Computed values

LDA run on Ti12In2SnSi (P-6m2) (remark: doubtful: it includes the strain energy of another functional's geometry) finished: formation energy = -0.3 eV/atom
r2SCAN run on Mn4CdZn2Al (I4/mmm) finished: formation energy = -0.1 eV/atom
PBE run on Mo2SbS2 (P2_1/m) finished: formation energy = -0.5 eV/atom
PBE run on InGaAl5PAs6 (Cm) finished: formation energy = -0.4 eV/atom
r2SCAN run on Ba3VN3 (P6_3/m) finished: formation energy = -1.0 eV/atom
r2SCAN+rVV10 run on CsAlSi (P63/mmc) finished: formation energy = -0.1 eV/atom
r2SCAN+rVV10 run on Ba2ClF3 (P4mm) finished: formation energy = -3.9 eV/atom
PET-MAD-S 1.6 (machine-learned potential) run on NbW3 (P4/mmm) finished: formation energy = 0.0 eV/atom
HSE06 run on KTl2LuF6 (Fm-3m) finished: formation energy = -3.0 eV/atom
r2SCAN run on K3NiSiO5 (Cmc2_1) finished: formation energy = -2.0 eV/atom
r2SCAN+rVV10 run on BeHPO4·5H2O (P1) finished: formation energy = -1.5 eV/atom
r2SCAN run on Ba2CoF6 (I4/mmm) finished: formation energy = -3.5 eV/atom